r2SCAN+D3(BJ)-ATM gives Rb2NbSeBrCl4 (I4mm, no. 107) a volume of the unit cell of 527.9 Å³ and a number of formula units Z of 2.
DFT-r2SCAN predicts that Hf2GaP (Cmcm, no. 63) has a volume of the unit cell (Z = 4) of 291.4 Å³ and a volume per atom of 18.21 Å³.
DFT-r2SCAN predicts that IrCoCu2Al6 (P3m1, no. 156) has a volume of the unit cell (10 atoms) of 145.7 Å³ and a volume per atom of 14.57 Å³.
PET-MAD-S 1.6 (machine-learned potential) gives lanthanum hexaboride (LaB6) (Pm-3m, no. 221) a volume of the unit cell of 72.64 Å³ and a number of formula units Z of 1.
DFT-r2SCAN predicts that Y2Au6Al (C2/m, no. 12) has a volume of the unit cell (18 atoms) of 361.3 Å³.
DFT-r2SCAN gives ThBiTe (P4/nmm) a volume of the unit cell (Z = 2) of 189.2 Å³.
DFT-r2SCAN predicts that beta-titanium has a volume of the unit cell of 34.44 Å³ and a number of atoms in the cell of 2.
PBE+D3(BJ) gives chromium diiodide (CrI2) (P21, no. 4) a volume of the unit cell (Z = 2) of 187.9 Å³.
PET-MAD-S 1.6 (machine-learned potential) predicts that C3Si (P3m1, no. 156) has a volume of the unit cell (4 atoms) of 32.20 Å³.
DFT-PBE gives Eu2AlF7 (C2/m, no. 12) a volume of the unit cell (Z = 2) of 325.6 Å³.
r2SCAN+rVV10 gives K2SrCdBi2 (Pmc21, no. 26) a volume of the unit cell of 418.8 Å³ and a number of atoms in the cell of 12.
DFT-r2SCAN gives Zr6PtCd (Pm-3, no. 200) a volume of the unit cell of 168.7 Å³ and a number of atoms in the cell of 8.
SevenNet-l3i5 (machine-learned potential) gives HgPb3S3Se (R3m, no. 160) a volume of the unit cell (hexagonal axes, 24 atoms) of 631.8 Å³.
DFT-PBEsol predicts that Cu2CdSiSe4 (Aem2, no. 39) has a volume of the unit cell (Z = 4) of 711.9 Å³ and a volume per atom of 22.25 Å³.
DFT-HSE06 predicts that Ba3Tm4O9 (R3, no. 146) has a volume of the unit cell (hexagonal axes, Z = 3) of 779.5 Å³ and a volume per atom of 16.24 Å³.
DFT-PBEsol gives MgCeCo2P2 (P-3m1, no. 164) a volume of the unit cell of 87.04 Å³ and a number of formula units Z of 1.